Compound & Space group & Theory & Result \\
\hline
cesium potassium sodium hydride CsKNa3H5 & Cm & PET-MAD-S 1.6 (machine-learned potential) & unit-cell volume 397.1 Å³; number of formula units Z 2; volume per atom 19.86 Å³ \\
Co13Ga3 & Amm2 & r2SCAN meta-GGA & unit-cell volume (Z = 2) 363.2 Å³ \\